DFT results

Task: estimate the DFT-HSE06 result for Mg4Cd2STe5 (space group #156).
Answer: unit-cell volume (12 atoms) 304.1 Å³

Q: What does PET-OMat-S (machine-learned potential) give for WCo5 (space group #189)?
A: The unit-cell volume (6 atoms) is 67.95 Å³ and the volume per atom is 11.32 Å³.

Q: What does r²SCAN+D3(BJ) give for Ca2LuTaO6 (space group P4/mmm)?
A: The unit-cell volume (Z = 1) is 136.4 Å³.

Q: What does DFT-r2SCAN give for Ag2In2Te3Se (space group #5)?
A: The unit-cell volume (16 atoms) is 520.2 Å³ and the volume per atom is 32.51 Å³.

Task: estimate the MACE-MPA-0 (machine-learned potential) result for NiO (space group #166).
Answer: unit-cell volume (hexagonal axes, Z = 3) 57.54 Å³

Task: estimate the PET-OMat-S (machine-learned potential) result for SrMoO4 (space group #141).
Answer: unit-cell volume 414.6 Å³, number of atoms in the cell 24 and volume per atom 17.27 Å³

Q: What does DFT-PBEsol give for Cd3In (space group Pm-3m)?
A: The unit-cell volume is 88.28 Å³ and the number of formula units Z is 1.

Q: What does DFT-PBEsol give for Ti2Mo3 (space group #166)?
A: The unit-cell volume (hexagonal axes) is 230.0 Å³ and the number of formula units Z is 3.

Q: What does DFT-r2SCAN give for In2AlBSb4 (space group #38)?
A: The unit-cell volume (16 atoms) is 466.3 Å³.

Q: What does r²SCAN+rVV10 give for NaMn2AsTe (space group #99)?
A: The unit-cell volume is 129.9 Å³ and the number of formula units Z is 1.

Task: estimate the MACE-MPA-0 (machine-learned potential) result for CaLa2CrO6 (space group #148).
Answer: unit-cell volume (hexagonal axes) 406.7 Å³ and number of formula units Z 3

Task: estimate the DFT-r2SCAN result for CsLiAlF5 (space group #187).
Answer: unit-cell volume (16 atoms) 273.0 Å³ and volume per atom 17.06 Å³

Q: What does N12 give for Pt5Ge (space group #2)?
A: The unit-cell volume is 90.84 Å³ and the number of atoms in the cell is 6.

Task: estimate the r²SCAN+rVV10 result for Sn5Sb2Se8 (space group #164).
Answer: unit-cell volume 403.8 Å³ and number of formula units Z 1

Q: What does vdW-DF3-opt2 give for A15 Nb3Ir?
A: The unit-cell volume is 135.4 Å³, the number of atoms in the cell is 8 and the volume per atom is 16.93 Å³.

Q: What does AM05 give for Ga4AlP4As (space group #119)?
A: The unit-cell volume (20 atoms) is 414.3 Å³.

Q: What does DFT-HSE06 give for ZnRh2O4 spinel?
A: The unit-cell volume is 613.8 Å³ and the number of formula units Z is 8.

Q: What does DFT-PBE give for In4(P2S6)3 (space group #14)?
A: The unit-cell volume is 1483 Å³, the number of atoms in the cell is 56 and the volume per atom is 26.49 Å³.

Task: estimate the SevenNet-0 (machine-learned potential) result for vacancy-ordered double perovskite Cs2SnCl6.
Answer: unit-cell volume 1251 Å³ and number of formula units Z 4

Task: estimate the vdW-DF-cx result for AlOCl (space group Pmmn).
Answer: unit-cell volume (6 atoms) 91.02 Å³

Task: estimate the PET-OMat-S (machine-learned potential) result for TiMn2Sb (space group #225).
Answer: unit-cell volume (16 atoms) 225.2 Å³

Task: estimate the DFT-PBE result for YbAuPb (space group #216).
Answer: unit-cell volume 333.6 Å³ and number of atoms in the cell 12

Task: estimate the HSE12 result for Hf6ScInN2 (space group #38).
Answer: unit-cell volume 366.7 Å³ and number of atoms in the cell 20

Q: What does MACE-MPA-0 (machine-learned potential) give for SnSiO4 (space group P2)?
A: The unit-cell volume (18 atoms) is 285.5 Å³ and the volume per atom is 15.86 Å³.